1. In₂AlAsSe₃ (space group Cm), n-type carriers: r²SCAN with spin–orbit coupling Seebeck coefficient at 600 K and a carrier concentration of 1e+18 cm⁻³ -349 μV/K, Seebeck coefficient at 600 K and a carrier concentration of 1e+19 cm⁻³ -168 μV/K, Seebeck coefficient at 600 K and a carrier concentration of 1e+20 cm⁻³ -65 μV/K
2. CaAl2Si2-type BaCd₂As₂, holes: HSE06 with spin–orbit coupling Seebeck coefficient at 600 K and a carrier concentration of 1e+18 cm⁻³ 515 μV/K, Seebeck coefficient at 600 K and a carrier concentration of 1e+19 cm⁻³ 324 μV/K, Seebeck coefficient at 600 K and a carrier concentration of 1e+20 cm⁻³ 160 μV/K, Seebeck coefficient at 600 K and a carrier concentration of 1e+21 cm⁻³ 68 μV/K
3. B1 sodium fluoride, holes: r²SCAN with spin–orbit coupling (remark: The holes are so heavy that they may hop rather than move in bands, which the calculation assumes) Seebeck coefficient at 600 K and a carrier concentration of 1e+18 cm⁻³ 912 μV/K, Seebeck coefficient at 600 K and a carrier concentration of 1e+19 cm⁻³ 714 μV/K, Seebeck coefficient at 600 K and a carrier concentration of 1e+20 cm⁻³ 517 μV/K, Seebeck coefficient at 600 K and a carrier concentration of 1e+21 cm⁻³ 323 μV/K
4. Zn₂Si₂As₃P (space group C2), n-type carriers: HSE06 with spin–orbit coupling Seebeck coefficient at 600 K and a carrier concentration of 1e+18 cm⁻³ -575 μV/K, Seebeck coefficient at 600 K and a carrier concentration of 1e+19 cm⁻³ -379 μV/K, Seebeck coefficient at 600 K and a carrier concentration of 1e+20 cm⁻³ -194 μV/K, Seebeck coefficient at 600 K and a carrier concentration of 1e+21 cm⁻³ -74 μV/K
5. La3Zn2Sb3O14 (space group R-3m), electrons: HSE06 with spin–orbit coupling Seebeck coefficient at 600 K and a carrier concentration of 1e+18 cm⁻³ -456 μV/K, Seebeck coefficient at 600 K and a carrier concentration of 1e+19 cm⁻³ -262 μV/K, Seebeck coefficient at 600 K and a carrier concentration of 1e+20 cm⁻³ -99 μV/K
6. ZnIn2SeS3 (space group P2/m), holes: HSE06 with spin–orbit coupling Seebeck coefficient at 600 K and a carrier concentration of 1e+18 cm⁻³ 601 μV/K, Seebeck coefficient at 600 K and a carrier concentration of 1e+19 cm⁻³ 404 μV/K, Seebeck coefficient at 600 K and a carrier concentration of 1e+20 cm⁻³ 220 μV/K, Seebeck coefficient at 600 K and a carrier concentration of 1e+21 cm⁻³ 98 μV/K
7. Sr₂ScInS₅ (space group Cmc2₁), holes: HSE06 with spin–orbit coupling Seebeck coefficient at 600 K and a carrier concentration of 1e+18 cm⁻³ 623 μV/K, Seebeck coefficient at 600 K and a carrier concentration of 1e+19 cm⁻³ 426 μV/K, Seebeck coefficient at 600 K and a carrier concentration of 1e+20 cm⁻³ 240 μV/K, Seebeck coefficient at 600 K and a carrier concentration of 1e+21 cm⁻³ 102 μV/K
8. Y₂ZnS₄ thiospinel, holes: r²SCAN with spin–orbit coupling (remark: The undoped crystal's own electrons and holes change the coefficient by 10 μV/K or more up to 10¹⁸ per cm³ at 900 K, and the second set's often at heavier doping and lower temperature too. Those values hang on the gap, and on giving electrons and holes the same relaxation time. r2SCAN usually makes a gap too narrow. HSE06 gives these bands a gap of 1.61 eV) Seebeck coefficient at 600 K and a carrier concentration of 1e+18 cm⁻³ 675 μV/K, Seebeck coefficient at 600 K and a carrier concentration of 1e+19 cm⁻³ 477 μV/K, Seebeck coefficient at 600 K and a carrier concentration of 1e+20 cm⁻³ 285 μV/K, Seebeck coefficient at 600 K and a carrier concentration of 1e+21 cm⁻³ 121 μV/K
9. Sb₂TeS₂ (space group R-3m), n-type carriers: r²SCAN with spin–orbit coupling (remark: The undoped crystal's own electrons and holes change the coefficient by 10 μV/K or more up to 10¹⁹ per cm³ at 900 K, and the second set's often at heavier doping and lower temperature too. Those values hang on the gap, and on giving electrons and holes the same relaxation time. r2SCAN usually makes a gap too narrow. HSE06 gives these bands a gap of 1.08 eV) Seebeck coefficient at 600 K and a carrier concentration of 1e+18 cm⁻³ -582 μV/K, Seebeck coefficient at 600 K and a carrier concentration of 1e+19 cm⁻³ -388 μV/K, Seebeck coefficient at 600 K and a carrier concentration of 1e+20 cm⁻³ -205 μV/K, Seebeck coefficient at 600 K and a carrier concentration of 1e+21 cm⁻³ -95 μV/K
10. TaPtS₅ (space group Cmcm), n-type carriers: r²SCAN with spin–orbit coupling (remark: The undoped crystal's own electrons and holes change the coefficient by 10 μV/K or more up to 10²⁰ per cm³ at 300 K, up to 10²⁰ at 600 K and up to 10²¹ at 900 K, and the second set's often at heavier doping and lower temperature too. Those values, of which some even have their sign reversed, hang on the overlap, and on giving electrons and holes the same relaxation time. r2SCAN can close a real gap. HSE06 gives these bands no gap) Seebeck coefficient at 600 K and a carrier concentration of 1e+21 cm⁻³ -7 μV/K
11. alpha-sodium vanadium trioxide, n-type carriers: HSE06 with spin–orbit coupling (remark: The electrons are so heavy that they may hop rather than move in bands, which the calculation assumes) Seebeck coefficient at 600 K and a carrier concentration of 1e+18 cm⁻³ -890 μV/K, Seebeck coefficient at 600 K and a carrier concentration of 1e+19 cm⁻³ -691 μV/K, Seebeck coefficient at 600 K and a carrier concentration of 1e+20 cm⁻³ -493 μV/K, Seebeck coefficient at 600 K and a carrier concentration of 1e+21 cm⁻³ -293 μV/K
12. P₂TeO₆F₂ (space group P-3), n-type carriers: r²SCAN with spin–orbit coupling (remark: The electrons are so heavy that they may hop rather than move in bands, which the calculation assumes) Seebeck coefficient at 600 K and a carrier concentration of 1e+18 cm⁻³ -778 μV/K, Seebeck coefficient at 600 K and a carrier concentration of 1e+19 cm⁻³ -580 μV/K, Seebeck coefficient at 600 K and a carrier concentration of 1e+20 cm⁻³ -381 μV/K, Seebeck coefficient at 600 K and a carrier concentration of 1e+21 cm⁻³ -182 μV/K
13. HgGeSe (space group Pmn2₁), holes: r²SCAN with spin–orbit coupling (remark: The undoped crystal's own electrons and holes change the coefficient by 10 μV/K or more up to 10¹⁹ per cm³ at 600 K and up to 10²⁰ at 900 K, and the second set's often at heavier doping and lower temperature too. Those values, of which some even have their sign reversed, hang on the gap, and on giving electrons and holes the same relaxation time. r2SCAN usually makes a gap too narrow. HSE06 gives these bands a gap of 0.45 eV) Seebeck coefficient at 600 K and a carrier concentration of 1e+18 cm⁻³ -3 μV/K, Seebeck coefficient at 600 K and a carrier concentration of 1e+19 cm⁻³ 377 μV/K, Seebeck coefficient at 600 K and a carrier concentration of 1e+20 cm⁻³ 238 μV/K, Seebeck coefficient at 600 K and a carrier concentration of 1e+21 cm⁻³ 90 μV/K
14. Sr4SnO6 (space group R-3c), electrons: r²SCAN with spin–orbit coupling Seebeck coefficient at 600 K and a carrier concentration of 1e+18 cm⁻³ -455 μV/K, Seebeck coefficient at 600 K and a carrier concentration of 1e+19 cm⁻³ -261 μV/K, Seebeck coefficient at 600 K and a carrier concentration of 1e+20 cm⁻³ -98 μV/K
15. SnGeSi2 (space group I-42d), electrons: r²SCAN with spin–orbit coupling (remark: The undoped crystal's own electrons and holes change the coefficient by 10 μV/K or more up to 10¹⁹ per cm³ at 900 K, and the second set's often at heavier doping and lower temperature too. Those values hang on the gap, and on giving electrons and holes the same relaxation time. r2SCAN usually makes a gap too narrow. HSE06 gives these bands a gap of 0.97 eV) Seebeck coefficient at 600 K and a carrier concentration of 1e+18 cm⁻³ -584 μV/K, Seebeck coefficient at 600 K and a carrier concentration of 1e+19 cm⁻³ -393 μV/K, Seebeck coefficient at 600 K and a carrier concentration of 1e+20 cm⁻³ -218 μV/K, Seebeck coefficient at 600 K and a carrier concentration of 1e+21 cm⁻³ -97 μV/K
16. KCaBe2(BO3)2F (space group P-31c), holes: r²SCAN with spin–orbit coupling Seebeck coefficient at 600 K and a carrier concentration of 1e+18 cm⁻³ 807 μV/K, Seebeck coefficient at 600 K and a carrier concentration of 1e+19 cm⁻³ 608 μV/K, Seebeck coefficient at 600 K and a carrier concentration of 1e+20 cm⁻³ 410 μV/K, Seebeck coefficient at 600 K and a carrier concentration of 1e+21 cm⁻³ 210 μV/K
17. BiGaS3 (space group Ama2), holes: HSE06 with spin–orbit coupling Seebeck coefficient at 600 K and a carrier concentration of 1e+18 cm⁻³ 707 μV/K, Seebeck coefficient at 600 K and a carrier concentration of 1e+19 cm⁻³ 509 μV/K, Seebeck coefficient at 600 K and a carrier concentration of 1e+20 cm⁻³ 313 μV/K, Seebeck coefficient at 600 K and a carrier concentration of 1e+21 cm⁻³ 128 μV/K
18. kravtsovite (PdAg₂S), holes: r²SCAN with spin–orbit coupling (remark: The undoped crystal's own electrons and holes change the coefficient by 10 μV/K or more up to 10²¹ per cm³ at 300 K, up to 10²¹ at 600 K and up to 10²¹ at 900 K, and the second set's often at heavier doping and lower temperature too. Those values, of which some even have their sign reversed, hang on the overlap, and on giving electrons and holes the same relaxation time. r2SCAN can close a real gap. HSE06 gives these bands no gap) Seebeck coefficient at 600 K and a carrier concentration of 1e+18 cm⁻³ -3 μV/K, Seebeck coefficient at 600 K and a carrier concentration of 1e+19 cm⁻³ -3 μV/K, Seebeck coefficient at 600 K and a carrier concentration of 1e+20 cm⁻³ -3 μV/K, Seebeck coefficient at 600 K and a carrier concentration of 1e+21 cm⁻³ 1 μV/K
19. CaP₂ (space group P2₁/c), n-type carriers: r²SCAN with spin–orbit coupling (remark: The undoped crystal's own electrons and holes change the coefficient by 10 μV/K or more up to 10¹⁸ per cm³ at 900 K, and the second set's often at heavier doping and lower temperature too. Those values hang on the gap, and on giving electrons and holes the same relaxation time. r2SCAN usually makes a gap too narrow. HSE06 gives these bands a gap of 1.52 eV) Seebeck coefficient at 600 K and a carrier concentration of 1e+18 cm⁻³ -662 μV/K, Seebeck coefficient at 600 K and a carrier concentration of 1e+19 cm⁻³ -465 μV/K, Seebeck coefficient at 600 K and a carrier concentration of 1e+20 cm⁻³ -273 μV/K, Seebeck coefficient at 600 K and a carrier concentration of 1e+21 cm⁻³ -114 μV/K
20. TlErS₂ (space group R-3m), n-type carriers: r²SCAN with spin–orbit coupling Seebeck coefficient at 600 K and a carrier concentration of 1e+18 cm⁻³ -684 μV/K, Seebeck coefficient at 600 K and a carrier concentration of 1e+19 cm⁻³ -486 μV/K, Seebeck coefficient at 600 K and a carrier concentration of 1e+20 cm⁻³ -290 μV/K, Seebeck coefficient at 600 K and a carrier concentration of 1e+21 cm⁻³ -113 μV/K
21. HfP2O7 (space group Pa-3), electrons: HSE06 with spin–orbit coupling Seebeck coefficient at 600 K and a carrier concentration of 1e+18 cm⁻³ -673 μV/K, Seebeck coefficient at 600 K and a carrier concentration of 1e+19 cm⁻³ -475 μV/K, Seebeck coefficient at 600 K and a carrier concentration of 1e+20 cm⁻³ -280 μV/K, Seebeck coefficient at 600 K and a carrier concentration of 1e+21 cm⁻³ -104 μV/K
22. stannite Cu2CdSiTe4 (space group I-42m), electrons: HSE06 with spin–orbit coupling Seebeck coefficient at 600 K and a carrier concentration of 1e+18 cm⁻³ -486 μV/K, Seebeck coefficient at 600 K and a carrier concentration of 1e+19 cm⁻³ -291 μV/K, Seebeck coefficient at 600 K and a carrier concentration of 1e+20 cm⁻³ -123 μV/K, Seebeck coefficient at 600 K and a carrier concentration of 1e+21 cm⁻³ -44 μV/K
23. Zn₄V₂O₉ (space group P2₁), n-type carriers: r²SCAN with spin–orbit coupling Seebeck coefficient at 600 K and a carrier concentration of 1e+18 cm⁻³ -703 μV/K, Seebeck coefficient at 600 K and a carrier concentration of 1e+19 cm⁻³ -504 μV/K, Seebeck coefficient at 600 K and a carrier concentration of 1e+20 cm⁻³ -305 μV/K, Seebeck coefficient at 600 K and a carrier concentration of 1e+21 cm⁻³ -99 μV/K
24. Sr5SeS4 (space group C2/m), holes: r²SCAN with spin–orbit coupling Seebeck coefficient at 600 K and a carrier concentration of 1e+18 cm⁻³ 631 μV/K, Seebeck coefficient at 600 K and a carrier concentration of 1e+19 cm⁻³ 434 μV/K, Seebeck coefficient at 600 K and a carrier concentration of 1e+20 cm⁻³ 246 μV/K, Seebeck coefficient at 600 K and a carrier concentration of 1e+21 cm⁻³ 101 μV/K